Within r2SCAN, tetragonal silver chromium sulfide Ag₃CrS₄ (I4̄2m) is found to have a C11 of 77.5 GPa, a C12 of 58.5 GPa, a C13 of 54.7 GPa, a C33 of 71.9 GPa, a C44 of 9.5 GPa and a C66 of 11.0 GPa.
Within r²SCAN+rVV10 and r²SCAN, tetragonal ordered CdSn₀.₅Si₀.₅As₂ (I4̄) is found to have a C11 of 91.9 GPa, a C12 of 49.4 GPa, a C13 of 52.3 GPa, a C33 of 83.3 GPa, a C44 of 40.0 GPa and a C66 of 37.6 GPa.
triclinic lanthanum hafnium oxide La₄Hf₃O₁₂ (P1̄) was studied in r2SCAN, where its C24 equals 1.4 GPa, its C25 equals 0.3 GPa, its C26 equals -9.2 GPa, its C34 equals 6.6 GPa, its C35 equals 17.4 GPa and its C36 equals -8.3 GPa.
Within r²SCAN+rVV10, triclinic C₂H₄N₈O₆ (P1̄) is found to have a C11 of 24.6 GPa, a C12 of 13.9 GPa, a C13 of 14.5 GPa, a C22 of 35.7 GPa, a C23 of 12.1 GPa and a C33 of 19.9 GPa.
monoclinic NH₄VO(PO₄)·H₂O (P2₁) was studied in r²SCAN+U+rVV10 and HSE06, where its C11 equals 106 GPa, its C12 equals 21.7 GPa, its C13 equals 13.1 GPa, its C22 equals 93.8 GPa, its C23 equals 16.4 GPa and its C33 equals 8.6 GPa.
Within r2SCAN, monoclinic intermetallic Sr₃Ag₂Sn₄ (C2/m) is found to have a C46 of -3.4 GPa.
monoclinic Na₂TeO₃ (P2₁/c) was studied in r2SCAN, where its C11 equals 71.2 GPa, its C12 equals 28.2 GPa, its C13 equals 27.0 GPa, its C22 equals 83.3 GPa, its C23 equals 17.0 GPa and its C33 equals 67.4 GPa.
Ag5Al4 (C2/m) was studied in r2SCAN, where its C44 equals 46.9 GPa, its C55 equals 35.7 GPa, its C66 equals 34.7 GPa, its C15 equals 10.6 GPa, its C25 equals -1.6 GPa and its C35 equals 10.7 GPa.
Within r²SCAN+U, monoclinic FeAsO₄ (P2₁/c) is found to have a C11 of 136 GPa, a C12 of 50.4 GPa, a C13 of 74.3 GPa, a C22 of 146 GPa, a C23 of 55.2 GPa and a C33 of 134 GPa.
orthorhombic barium iron silicide BaFeSi (Cmcm) was studied in r²SCAN+rVV10 (remark: elastically unstable), where its C11 equals 103 GPa, its C12 equals 6.3 GPa, its C13 equals -4.9 GPa, its C22 equals 20.0 GPa, its C23 equals 9.0 GPa and its C33 equals 75.5 GPa.
Within r2SCAN, Y2Cu3 (Cmcm) is found to have a C11 of 90.1 GPa, a C12 of 57.5 GPa, a C13 of 60.3 GPa, a C22 of 108 GPa, a C23 of 79.0 GPa and a C33 of 119 GPa.
orthorhombic molybdenum boride Mo₃B₂ (Immm) was studied in r2SCAN (remark: elastically unstable), where its C11 equals 523 GPa, its C12 equals 192 GPa, its C13 equals 217 GPa, its C22 equals 567 GPa, its C23 equals 166 GPa and its C33 equals 466 GPa.